Calculated properties

According to r2SCAN, Zr2Mn2C3 in C2/m, no. 12 has a formation enthalpy of -0.5 eV per atom.